Simulation summary

DFT-r2SCAN run on Ag2ZnIn2S5 (space group Cm) finished: average high-frequency dielectric constant ε∞ = 6.49
r2SCAN+rVV10 run on InPtSb (space group F-43m) finished: mean atomic volume = 22 A^3/atom
DFT-r2SCAN run on Y2Rh3Ge (space group R-3m) finished: CIE 1976 lightness = 81, CIE a* = 0.00, b* coordinate in CIELAB colour space = 1, CIELAB chroma C* = 1
r2SCAN+U run on Co2MgO8V2 (space group Pm) finished: effective electron mass at 6° to the c direction = 2.6 m_0, effective electron mass at 6° to the a* axis = 4.9 m_0, effective mass of electrons along the crystallographic b axis = 6.0 m_0
r2SCAN+rVV10 run on I4mm BaSrTi2O6(100) [perovskite (110)]/P-4m2 CdZnTe2(100) [zincblende (110)] interface finished: ideal work of separation (W_sep) = 0.642 J m-2, shortest interfacial contact distance = 1.95 Å, interface dipole (ID) = -0.956 eV
r2SCAN+rVV10 run on silicon(IV) sulfide (space group P2_1/c) finished: bulk elastic modulus = 19 GPa
DFT-r2SCAN run on PdY(1 1 0) slab (space group Cmcm), Pd-terminated, with Y beneath finished: change in distance of the outermost Pd atoms from the slab midplane on relaxation = -0.24 Å
r2SCAN+rVV10 run on Fm-3m Cu(111)/Fm-3m LaMg3(111) interface finished: ideal work of separation (W_sep) = 2.40 J m-2, shortest interfacial contact distance = 2.41 Å, Φ(Cu) − Φ(LaMg3) = 1.18 eV
HSEsol run on baghdadite (Ca3O9Si2Zr) finished: theoretical energy gap = 6.4 eV
DFT-r2SCAN run on Pt2SnTm (space group P6_3/mmc) finished: Tm 5d orbital occupancy per atom = 2.1, mean energy of the filled thulium 5d states measured from the Fermi level = -2.99 eV, Pt 5d orbital occupancy per atom = 9.0, mean energy of the filled platinum 5d states measured from the Fermi level = -3.46 eV, Sn 5s orbital occupancy per atom = 1.3, mean energy of the filled tin 5s states measured from the Fermi level = -8.26 eV
DFT-HSE06 run on theta-aluminum(III) oxide (space group C2/m), vacancy–Mg complex (Va(Al)–Mg(Al)) (remark: Mg_Al–v_Al(-4) may not be converged; Mg_Al–v_Al can rearrange into a lower defect; v_Al(-3) may not be converged) finished: association energy for EF = Ev + Eg/2 (> 0 is attractive) = -0.90 eV, association energy for n-type limit, EF = Ec (> 0 is attractive) = -0.90 eV
DFT-r2SCAN run on HfPd6Ta (space group P6_3/mmc) finished: C_abs/V of a small sphere in water (400–700 nm) = 7.3 μm²/μm³, C_abs/V of a small sphere in water (700–1350 nm) = 2.5 μm²/μm³